Computed values

Within MACE-MPA-0+D3(BJ) (machine-learned potential), lanthanum titanium oxide (La<sub>2</sub>Ti<sub>2</sub>O<sub>7</sub>) (C2/m) is found to have a heat of formation of -3.5 eV/atom.

cesium erbium zinc selenide (CsErZnSe<sub>3</sub>) (Cmcm) was studied in PBE, where its heat of formation equals -1.4 eV/atom.

potassium thallium rhenium oxide (KTlRe<sub>2</sub>O<sub>8</sub>) (P-1) was studied in r²SCAN, where its heat of formation equals -1.9 eV/atom.

Within r²SCAN, HgB<sub>4</sub>O<sub>7</sub> (Pmn2<sub>1</sub>) is found to have a highest longitudinal-optic (LO) polar mode frequency of 1310 cm-1.

rubidium actinium mercury selenide (RbAcHgSe<sub>3</sub>) (P2<sub>1</sub>/m) was studied in r²SCAN+rVV10, where its convex hull distance ΔE<sub>hull</sub> equals 29 meV per atom, its cohesive energy E<sub>c</sub> equals 3.72 eV/atom, its ρ<sub>calc</sub> equals 6.60 g/cm³ and its heat of formation with spin-orbit effects included equals -1.464 eV/atom.

Within PBEsol, NiAg3 (P4/nmm) is found to have a volume of 15 Å^3/atom.

Within r²SCAN+D3(BJ), a neutral oxygen vacancy (next to 4 Bi) in BaBi<sub>4</sub>O<sub>6</sub>Br<sub>2</sub> (I4/mmm) (cell size N<sub>atoms</sub> = 26) is found to have a density of electronic states g(E) within roughly 0.4 eV on either side of the Fermi level of 0.183 states/eV per atom.

palladium sulfide (Pd<sub>3</sub>S) (Cmcm) was studied in r²SCAN, where its 0 K compliance matrix element S<sub>11</sub> equals 8.27 1/TPa, its 0 K compliance matrix element S<sub>22</sub> equals 7.11 1/TPa, its 0 K compliance matrix element S<sub>33</sub> equals 20.0 1/TPa, its 0 K compliance matrix element S<sub>12</sub> equals -2.24 1/TPa, its 0 K compliance matrix element S<sub>13</sub> equals -5.95 1/TPa and its 0 K compliance matrix element S<sub>23</sub> equals -4.67 1/TPa.

Within r²SCAN+rVV10, In4AsSe3 (I4/mmm) is found to have an average In Bader charge of 0.89 e, an average As Bader charge of -0.83 e and an average Se Bader charge of -0.90 e.

Within r²SCAN+rVV10, Rb6SnCl8 (R-3) is found to have a Sn–Cl nearest-neighbor distance of 2.85 Å and a Rb–Cl nearest-neighbor distance of 3.26 Å.

Cr6CuPt (P-4m2) (2 + 2 superlattice) was studied in SevenNet-0 (machine-learned potential), where its heat of formation equals 0.0 eV/atom.

Within HSE06 + spin-orbit coupling, hole-type charge carriers in strontium magnesium copper antimonide (Sr<sub>3</sub>Mg<sub>2</sub>Cu<sub>2</sub>Sb<sub>4</sub>) (P-3m1) is found to have a peak τ-scaled power factor σS²/τ at room temperature of 2.6 ×10¹⁰ W/(m K² s), a peak τ-scaled power factor σS²/τ at 600 K of 6.0 ×10¹⁰ W/(m K² s) and a peak τ-scaled power factor σS²/τ at 900 K of 12 ×10¹⁰ W/(m K² s).

an intermetallic FeCo<sub>7</sub>(11-20) slab (P-6m2) (3.7 Å thin film) was studied in HSE06 (remark: doubtful: the cells may differ in a second way, such as a distortion that only some of them made, so their differences needn't come from the stated change), where its density of electronic states g(E) within roughly 0.2 eV on either side of the Fermi level equals 0.207 states/eV per atom.

Within r²SCAN+rVV10, BaAu<sub>2</sub>SnSe<sub>3</sub>S (P1) is found to have a mean onsite force constant of the barium atoms of 42 N/m, a mean onsite force constant of the gold atoms of 106 N/m, a mean onsite force constant of the tin atoms of 196 N/m, a mean onsite force constant of the selenium atoms of 119 N/m and a mean onsite force constant of the sulfur atoms of 122 N/m.

Within r²SCAN, intermetallic NiPdCuGa (F-43m) is found to have an interband contribution to ε<sub>2</sub> at 3 eV of 8.3 and an interband contribution to ε<sub>2</sub> at 5 eV of 5.7.

Within PBEsol, lanthanum cobalt lead silicide (La<sub>2</sub>Co<sub>2</sub>PbSi) (P4mm) is found to have a heat of formation of -0.4 eV/atom.

tungsten germanide (W<sub>5</sub>Ge<sub>3</sub>) (I4/mcm) was studied in r²SCAN, where its ρ<sub>calc</sub> equals 15.62 g/cm³, its signed distance to the hull of all other phases (positive above) equals 225 meV per atom, its cohesive energy E<sub>c</sub> equals 6.21 eV/atom and its D(E<sub>F</sub>) equals 0.50 per eV per atom.

Within r²SCAN + spin-orbit coupling, intermetallic TiRuIrGa (F-43m) (remark: The undoped crystal's own electrons and holes change the coefficient by 10 μV/K or more up to 10¹⁹ per cm³ at 300 K, up to 10²⁰ at 600 K and up to 10²⁰ at 900 K, and the second set's often at heavier doping and lower temperature too. Those values hang on the gap, and on giving electrons and holes the same relaxation time. HSE06 gives these bands a gap of 0.52 eV) is found to have an intrinsic σ/τ at room temperature of 1.6 ×10¹⁸ per Ω m s, an intrinsic σ/τ at 600 K of 6.6 ×10¹⁸ per Ω m s and an intrinsic σ/τ at 900 K of 14 ×10¹⁸ per Ω m s.

A neutral niobium vacancy in intermetallic Ta<sub>2</sub>NbAl<sub>9</sub> (I4/mmm) (cell size N<sub>atoms</sub> = 48) was studied in r²SCAN, where its density of electronic states g(E) within roughly 0.4 eV on either side of the Fermi level equals 0.195 states/eV per atom.

In experiments on MnI2 (P-3m1), the formation enthalpy is -59.3 kcal/mol (298 K). Within vdW-DF-cx, CdI2-type MnI<sub>2</sub> is found to have a heat of formation of -0.4 eV/atom.

C<sub>16</sub>H<sub>9</sub>BCl<sub>4</sub>F<sub>2</sub>N<sub>2</sub>O (P-1) was studied in r²SCAN+rVV10, where its principal EFG component V<sub>zz</sub> at the B site equals -0.078 ×10²¹ V/m², its EFG asymmetry parameter η at the B site equals 0.96, its abs(C<sub>Q</sub>) for B equals 0.076 MHz, its highest-frequency B NQR line equals 0.044 MHz, its principal EFG component V<sub>zz</sub> at the O site equals 16.8 ×10²¹ V/m² and its EFG asymmetry parameter η at the O site equals 0.60.

Within r²SCAN+rVV10, Pd(BF<sub>4</sub>)F (C2/c) is found to have an average Pd Bader charge of 1.23 e, an average B Bader charge of 2.52 e and an average F Bader charge of -0.75 e.

Within r²SCAN, an intermetallic Pt<sub>2</sub>Ga<sub>3</sub>(01-11) slab (P-3m1) is found to have a surface energy σ of 0.9 J/m².

Within DD-RSH-CAM, a hydrogen interstitial defect in matlockite-type BiOCl is found to have a (-/+) transition level above the valence band of 3.81 eV and a (-/+) transition level below the conduction band of 0.25 eV.